First-principles data

Within r²SCAN+rVV10, glassy Se-Ge-Te (31 at.% Ge and 17 at.% Te, balance Se) (remark: a learned potential made the glass) is found to have a density of 4.461 g/cm^3, a modulus of elasticity in tension of 16.344 GPa, a mean coordination number (MCN) of 2.633, an average distance between bonded atoms of 2.443 angstrom and a formation energy relative to the pure elements of -0.140 eV atom⁻¹.